Simulation summary

Ba2LaMoO6 in P21/c | r²SCAN+U | second-order elastic constant C44 30.1 GPa | second-order elastic constant C55 38.2 GPa | second-order elastic constant C66 56.2 GPa | second-order elastic constant C15 -10.3 GPa | second-order elastic constant C25 3.3 GPa | second-order elastic constant C35 5.0 GPa
CrRhAs2 in Pmn21 | DFT (r2SCAN) | second-order elastic constant C11 194 GPa | second-order elastic constant C12 98.8 GPa | second-order elastic constant C13 87.2 GPa | second-order elastic constant C22 213 GPa | second-order elastic constant C23 102 GPa | second-order elastic constant C33 202 GPa
Zn2Pt3Sc2 in C2/m, monoclinic | DFT (r2SCAN) | second-order elastic constant C11 214 GPa | second-order elastic constant C12 102 GPa | second-order elastic constant C13 84.4 GPa | second-order elastic constant C22 232 GPa | second-order elastic constant C23 71.7 GPa | second-order elastic constant C33 196 GPa
InAl2As3 in Cc | r²SCAN+rVV10 | second-order elastic constant C46 -11.9 GPa
GaNaOSe in Pmc2_1, orthorhombic | DFT (r2SCAN) (remark: elastically unstable) | second-order elastic constant C11 89.0 GPa | second-order elastic constant C12 21.7 GPa | second-order elastic constant C13 10.4 GPa | second-order elastic constant C22 48.3 GPa | second-order elastic constant C23 23.5 GPa | second-order elastic constant C33 118 GPa
Zn5Sc4Y in P4/mmm, tetragonal | DFT (r2SCAN) | second-order elastic constant C11 113 GPa | second-order elastic constant C12 61.2 GPa | second-order elastic constant C13 59.9 GPa | second-order elastic constant C33 119 GPa | second-order elastic constant C44 67.8 GPa | second-order elastic constant C66 70.1 GPa
alpha-beryllium bromide | r²SCAN+rVV10 | second-order elastic constant C44 7.7 GPa | second-order elastic constant C55 4.7 GPa | second-order elastic constant C66 9.5 GPa
Ag2SbBS4 in Pmn2_1, orthorhombic | DFT (r2SCAN) | second-order elastic constant C44 6.0 GPa | second-order elastic constant C55 21.8 GPa | second-order elastic constant C66 14.4 GPa